Simulation summary

formula & symmetry & functional & remark & result \\
\hline
Tb2Mg & I4/mmm & r2SCAN+rVV10 & 4f moments left out & total spin moment 0.76 μB/formula unit \\
ZnMo₃Se₄ & P1 & r2SCANh & - & magnetic moment per formula unit 0.00 μB \\
ZrFeCo & Imma & GGA-PBEsol & doubtful: it relaxed to a cell whose proportions differ from the given one's by over 8% & total spin moment 1.85 μB per formula unit \\
HfTiV₂O₈ & Cmm2 & r2SCAN meta-GGA & another spin order may be lower & total moment μ_tot 2.00 μB per formula unit \\
Ba₃Gd₂WO₉ & Immm & PBE+U & another spin order may be lower & net moment per formula unit 14.00 μB \\
natrojarosite (NaFe₃(SO₄)₂(OH)₆) & - & r2SCAN+rVV10 & the magnetic order is undecided & total spin moment 5.00 μB per formula unit \\
LaAuCd & P6̄2m & r2SCAN meta-GGA & - & total spin moment per formula unit 0.00 μB \\
CuCo₄S₄ & P4̄2m & r2SCAN meta-GGA & - & magnetic moment 4.99 μB/formula unit \\
K₄F₃ & R3̄m & r2SCAN meta-GGA & - & total spin moment 0.00 μB/formula unit \\
NaRuF6 & P312 & r2SCAN+SOC & another spin order may be lower & magnetic moment 2.99 μB/formula unit \\
VSnPtSe₆ & Cm & HSE06+D3(BJ) & another spin order may be lower & magnetic moment 1.89 μB per formula unit \\
La3Ni2RhZn3 & P-62m & r2SCAN meta-GGA & - & net moment 0.00 μB/formula unit \\